DFT results

Tl2Cu5Cm3S8 (Cm) by r2SCAN meta-GGA -> E_form -1.14 eV/atom
Co4Be3Ga2 (P4/mmm) by r2SCAN meta-GGA -> E_form -0.15 eV/atom
NiCoTe2 (P-4m2) by r²SCAN+rVV10 -> E_form -0.09 eV/atom
Sr4MgZn3Ge4 (Imm2) by r2SCAN meta-GGA (remark: doubtful: it includes the strain energy of another functional's geometry) -> E_form -0.60 eV/atom
Y2Au5Zn3 (Cmc21) by r2SCAN meta-GGA -> E_form -0.60 eV/atom
K3Pb2PaS6 (C2/m) by r²SCAN+rVV10 -> E_form -1.43 eV/atom
LiFeP2O7 (lithium iron(III) diphosphate) (Aem2) by r²SCAN+U -> E_form -2.26 eV/atom
SrHgSn (P63mc) by r²SCAN+rVV10 -> E_form -0.67 eV/atom
Sn2SbSe4 (Fdd2) by r²SCAN+rVV10 -> E_form -0.32 eV/atom
ScMn3Pt4 (Pmma) by r2SCAN meta-GGA -> E_form -0.86 eV/atom
Ti3Au (P4/mmm) by RPA@r²SCAN -> E_form -0.23 eV/atom
Sc4ZrNi5 (P4/mmm) by r2SCAN meta-GGA -> E_form -0.44 eV/atom
Cu3Si (tricopper silicide) (Pmmm) by r2SCAN meta-GGA -> E_form 0.02 eV/atom; vs experiment: Cu3Si (phase not stated): formation enthalpy = -13.6 kJ/mol
C12H14N6Ni (P-1) by r²SCAN+rVV10 -> E_form -0.02 eV/atom
YMn6In6 (Imm2) by r2SCAN meta-GGA -> E_form -0.17 eV/atom
Ba3AlAs3 (Cmce) by r2SCAN meta-GGA -> E_form -1.28 eV/atom